crystal  symmetry  system  method  remark  result
Cs4NaU3O12  Im-3m  -  r²SCAN  -  CIE L* 45; a* -2; b* (CIELAB color) -8; C* value in CIELAB color space 8
SrRhGa2  R-3m  -  r²SCAN  -  CIE L* 77; a* 3; b* (CIELAB color) 2; C* value in CIELAB color space 3
α-silicon nitride  P31c  silicon antisite on the nitrogen site, 2a site (0, 0, 0.29), most favorable growth conditions for the defect  r2SCAN with HSE06 band edges  further charges may be stable  defect formation energy at mid-gap 5.27 eV
ordered Zn0.2Cd0.8S0.4Se0.6  R3m  -  HSE  -  frequency of the lowest Γ-point optical mode (negative values denote imaginary frequencies) 27.27 cm⁻¹
Tl3Au2Br7  I4/mmm  -  r2SCAN+rVV10  -  Tl 6s PDOS at E_F (states/eV/Tl atom) 0.004; Tl 6p PDOS at E_F (states/eV/Tl atom) 0.005; Au 5d PDOS at E_F (states/eV/Au atom) 0.25; Br 4p PDOS at E_F (states/eV/Br atom) 0.12
La6NbNi  P21/m  -  r²SCAN  -  ρ 6.49 g/cm^3; cohesive energy 4.27 eV per atom; Fermi-level density of states 1.07 per eV per atom
Y2Nb4In3C3  C2/c  -  r²SCAN  -  In 5p-band center vs. E_F (occupied states) -3.03 eV; electron occupation of the 2p subshell per carbon atom 3.2; C 2p-band center vs. E_F (occupied states) -3.89 eV
Sm2Mo2O7  I41/a  -  r2SCAN+U and HSE06  -  optical dielectric constant 5.98; ionic contribution to the dielectric constant 21.3; optical refractive index 2.45; optical anisotropy Δn 0.011; below-bandgap Fresnel reflectance 0.176; high-frequency polarizability α_∞ 21.1 Å³ per formula unit
In4GeS3  I4/mmm  -  HSE06 with spin–orbit coupling  -  intrinsic Seebeck coefficient at 300 K -2 μV K⁻¹; intrinsic Seebeck coefficient at 600 K -5 μV K⁻¹; intrinsic Seebeck coefficient at 900 K -8 μV K⁻¹
alpha-Ta5Si3  I4/mcm  -  r²SCAN  -  average phonon frequency of the Ta atoms 143 cm⁻¹; average phonon frequency of the Si atoms 377 cm⁻¹
Ba2La2O5  P21/c  +0.75% (001) biaxial strain  MGGAC  -  calculated lowest direct bandgap 4.546 eV
V5WRu4  P4/mmm  -  HSE  -  bulk modulus 283 GPa
NbNiCu  Immm  -  r²SCAN  -  Nb 4d PDOS at E_F (states/eV/Nb atom) 1.05; Ni 3d PDOS at E_F (states/eV/Ni atom) 0.57; Cu 3d PDOS at E_F (states/eV/Cu atom) 0.12
CaAgYZn  P4mm  -  GGA-PBEsol  -  calculated band gap E_g 0.0 eV
ordered MgPt2Al0.5Ga1.5  C2  -  PET-OMAD-S (machine-learned potential)  -  modulus of rigidity (Hill average) 28.37 GPa; E_Hill 78.99 GPa; max. Γ phonon freq. (computed cell) 367.6 cm⁻¹; energy relative to the ordered Fmm2 structure -0.525 meV atom⁻¹; ν_H 0.392; v_L (polycrystal) 3.872 km/s
TlIn5S7  P21/m  -  HSE  -  calculated band gap E_g 1.3 eV
FrTa(AsO4)2  C2/m  -  HSE  -  calculated direct gap E_g^dir 4.90 eV; calculated E_g (with SOC) 4.83 eV; calculated smallest direct gap including spin–orbit coupling (SOC) 4.83 eV
NaICl2  P63/mmc  -  HSE  -  calculated lowest direct bandgap 2.582 eV
Hg8S5Te3  P3m1  -  r²SCAN  -  frequency of the lowest Γ-point optical mode (negative values denote imaginary frequencies) 11.68 cm⁻¹
MnZr4S8  R-3m  -  r²SCAN  -  ρλ along the worst axis 59.9 ×10⁻¹⁶ Ω m²
Mg9V10O24  P-1  -  r2SCAN+U  -  bulk modulus 171 GPa
W2MoTe2Se4  P3m1  -  r2SCAN shifted to the HSE06 gap with spin–orbit coupling  -  n_o(589 nm) 4.54; RI at 589 nm (along c) 3.42
Tl3InF4  Pmn21  -  r2SCAN+rVV10  -  principal EFG component V_zz at the In site -16.7 ×10²¹ V/m²; electric field gradient asymmetry η at the indium nucleus 0.06; In NQCC (absolute value) 311 MHz; highest NQR transition frequency for In 51.9 MHz
CaLaCo2Ge4 (001)  Amm2  top layer Ge, then La  r²SCAN  -  work function Φ 4.3 eV
Y3RhNi  P21/m  (010) surface, 5.9 Å film  LDA  -  density of states within about 0.2 eV of the Fermi energy 0.801 states/eV per atom
copper gallium diselenide (110) with a lanthanum tantalate (100) overlayer  -  -  r2SCAN+rVV10  -  ideal work of separation 0.78 J/m2; minimum atom–atom distance between film and substrate 1.92 Å; dipole-induced potential shift at the interface -1.61 eV
BaRh2In5  Immm  -  r²SCAN  -  Ba 5d PDOS at E_F (states/eV/Ba atom) 0.43; Rh 4d PDOS at E_F (states/eV/Rh atom) 0.58; In 5s PDOS at E_F (states/eV/In atom) 0.045; In 5p PDOS at E_F (states/eV/In atom) 0.39
Rh2Cu7  Fmmm  -  AM05  doubtful: it includes the strain energy of another functional's geometry  formation energy 0.0 eV per atom
La4FeSn8  Pmm2  -  r²SCAN  -  elastic tensor component C44 33.8 GPa; elastic tensor component C55 38.4 GPa; elastic tensor component C66 47.4 GPa
TaNb2W  F-43m  -  r²SCAN  -  Ta 5d PDOS at E_F (states/eV/Ta atom) 0.82; Nb 4d PDOS at E_F (states/eV/Nb atom) 0.97; W 5d PDOS at E_F (states/eV/W atom) 0.78
Cu2O3  Cmmm  -  r²SCAN  -  optical dielectric constant (real part, 633 nm) 0.70; ε″(633 nm) 14
ZrTiSnS6  P3m1  -  r2SCAN+D3(BJ)  -  frequency of the lowest Γ-point optical mode (negative values denote imaginary frequencies) 24.10 cm⁻¹